Computed values

Task: estimate the r²SCAN result for LBO (lithium triborate) (at 600 K).
Answer: frequency at 50% cumulative lattice thermal conductivity 78 cm⁻¹ and frequency at 90% cumulative lattice thermal conductivity 589 cm⁻¹

Q: What does r²SCAN give for hexagonal Gd3MnGaS7 (gadolinium manganese gallium sulfide) (No. 173) (at 300 K)?
A: The frequency at 50% cumulative lattice thermal conductivity is 34 cm⁻¹ and the frequency at 90% cumulative lattice thermal conductivity is 75 cm⁻¹.